Computed values

Within r2SCAN+D3(BJ)-ATM, La2Rh3Hg (space group R-3m, rhombohedral) is found to have a cell volume (hexagonal axes) of 358.9 Å³ and a number of atoms in the cell of 18.
Within DFT-r2SCAN, Li2Pd3As2O12 (space group P2/m) is found to have a cell volume of 219.8 Å³ and a number of formula units Z of 1.
Within SevenNet-0+D3(BJ) (machine-learned potential), SnSi5N8 (space group F-43m) is found to have a cell volume of 517.9 Å³, a number of atoms in the cell of 56 and a volume per atom of 9.249 Å³.
Within PBE+D4, 2H-silicon carbide is found to have a cell volume of 41.09 Å³ and a number of formula units Z of 2.